Computed values

formula	space group	case	theory	surface ionization energy [eV]	expt.
beta-tin monosulfide	Cmcm	(111) surface, SnS termination above SnS, from the bulk band edges	r2SCAN+rVV10	4.47	SnS (Pnma): surface ionisation energy 4.71 eV (single crystal, 300 K, XPS)
Mn3SiO4F2	Pnma	(100) surface, ending in 2 F over MnO, from the bulk band edges	HSE06	6.64	-
C₅H₁₀N₇NaO₂	P-1	(010) surface, H termination above O, from the bulk band edges	r2SCAN+rVV10	7.03	-
Ni3O4	Cmmm	(111) surface, ending in O over O and 2 Ni, from the bulk band edges	HSE06	7.35	-
RbVF₄·2H₂O	C2/c	(11-1) surface, Rb termination above H, from the bulk band edges	HSE06	5.49	-
Hg₂GeO₄	Fddd	(111) surface, Hg termination above O, from the bulk band edges	r²SCAN	7.04	-
LaGeBO5	P31	(10-10) surface, ending in O over O, LaGe and O, from the bulk band edges	HSE06	8.44	-
HfVO₄	I4₁md	(100) surface, O termination above O and Hf₂V₂O₄, from the bulk band edges	r2SCAN+U	6.01	-
Ba4Sn3O10	Cmce	(100) surface, ending in half a plane of O over 2 O and Ba4Sn3O4, from the bulk band edges	r²SCAN	6.30	-
SrPbSe₂	R-3m	(11-20) surface, 4.4 Å thin film	HSE06	5.12	-
α-uranium trioxide	P-3m1	(10-10) surface, 16.3 Å thin film	HSE06	8.29	-
langasite-type La₃Zn₃Ge₂SbO₁₄	-	(01-11) surface, O termination above Zn, from the bulk band edges	r²SCAN	7.01	-
Ag3InGa2Se6	I-4	(103) surface, ending in 2 Se over Se and 3 Ga, from the bulk band edges	HSE06	6.06	-
shcherbinaite (vanadium pentoxide)	-	(100) surface, 5.3 Å thin film	r2SCAN+D3(BJ)	8.59	-
BaSr3Ti4O12	I4mm	(100) surface, ending in BaSr3O4 over Ti4O8, from the bulk band edges	HSE06	4.20	-
C7H6NNaO3S2	P212121	(011) surface, ending in H over O (out of NaCHO2N), CH, O, S (out of CS), half a plane of C2H4, C (out of CS), C2HO, NaCHON (out of NaCHO2N), C and C2H2S, from the bulk band edges	r2SCAN+rVV10	6.26	-